Computed values

According to DFT (r2SCAN), monoclinic ordered BaGe0.5Si1.5O5 (space group P2_1, monoclinic) has a Fröhlich coupling constant α for electrons of 3.29, a binding energy of the electron polaron of 158 meV, an electron polaron mass of 1.0 mₑ and a mean polar LO phonon energy of 46 meV. According to DFT (r2SCAN), tetragonal ReGaSi (space group P4/nmm, tetragonal) has a Fröhlich coupling constant α for electrons of 0.403, a binding energy of the electron polaron of 15 meV, an electron polaron mass of 0.55 mₑ and a mean polar LO phonon energy of 38 meV. At the DFT (r2SCAN) level, tetragonal ordered Mg0.5Cd0.5SiAs2 (space group I-4, tetragonal) shows a Fröhlich coupling constant α for electrons of 0.188, a binding energy of the electron polaron of 6.5 meV, an electron polaron mass of 0.26 mₑ, a hole Fröhlich coupling constant of 0.217, a hole polaron binding energy of 7.5 meV and a m* (hole polaron) of 0.29 mₑ. According to r²SCAN+rVV10 and r²SCAN, Mg2Sn2As3P (space group C2) has a Fröhlich coupling constant α for electrons of 0.149, a binding energy of the electron polaron of 5.3 meV, an electron polaron mass of 0.11 mₑ, a hole Fröhlich coupling constant of 0.287, a hole polaron binding energy of 10 meV and a mean polar LO phonon energy of 35 meV.